DFT results

At the SevenNet-0 (machine-learned potential) level, V₂Pd₅Au [I4/mmm, No. 139] (remark: not the ground state) shows a volume of the conventional unit cell (16 atoms) of 244.5 Å³.
At the r2SCAN level, Sn2SiGe5C2 [Cm] shows a volume of the conventional unit cell of 392.0 Å³ and a number of formula units Z of 2.
According to PBE, Sr₂ZrMnO₆ [P4/mmm, No. 123] (remark: not the ground state) has a volume of the conventional unit cell of 130.6 Å³ and a number of formula units Z of 1.
According to r2SCAN, ordered Hg₀.₅Zn₀.₅S [Pna2₁, No. 33] has a volume of the conventional unit cell of 360.3 Å³ and a number of atoms in the cell of 16.
At the PBEsol level, CaMg2H6 [P4/mmm] shows a volume of the conventional unit cell of 104.6 Å³ and a number of formula units Z of 1.
At the rigid-ion Morse (force field) level, ordered Sr₀.₅Ca₀.₅TiO₃ [I4̄2m, No. 121] shows a volume of the conventional unit cell (20 atoms) of 234.1 Å³.
At the LDA level, ordered Ga₀.₇₅Al₀.₂₅Sb [R3m, No. 160] shows a volume of the conventional unit cell (hexagonal axes, 24 atoms) of 673.3 Å³.
At the PBE level, NaAgCrO4 [I-4] shows a volume of the conventional unit cell of 250.7 Å³, a number of formula units Z of 2 and a volume per atom of 17.91 Å³.
According to r2SCAN+rVV10, Sr4ON2 [R-3m] has a volume of the conventional unit cell (hexagonal axes) of 466.8 Å³, a number of atoms in the cell of 21 and a volume per atom of 22.23 Å³.
At the r2SCAN level, Cs₃U₂O₆(AsO₄) [C2/c, No. 15] shows a volume of the conventional unit cell of 1316 Å³ and a number of atoms in the cell of 64.
According to BEEF-vdW, Ti2Pd2Au2InAl [P-4m2] has a volume of the conventional unit cell (8 atoms) of 136.7 Å³ and a volume per atom of 17.09 Å³.
At the r2SCAN level, CuSbTe [Pnma, No. 62] shows a volume of the conventional unit cell of 341.3 Å³ and a number of formula units Z of 4.
At the rev-vdW-DF2 level, Sc2Al [P63/mmc] shows a volume of the conventional unit cell of 125.4 Å³, a number of formula units Z of 2 and a volume per atom of 20.91 Å³.
According to r2SCAN, Cs2ReF6 [Fm-3m] has a volume of the conventional unit cell (Z = 4) of 751.7 Å³ and a volume per atom of 20.88 Å³.
According to r2SCAN, RbCeHgO₃ [Imm2, No. 44] has a volume of the conventional unit cell of 2740 Å³ and a number of atoms in the cell of 144.
At the r2SCAN+D3(BJ) level, C2ZnN2S2 [P21/c] shows a volume of the conventional unit cell of 246.4 Å³ and a number of atoms in the cell of 14.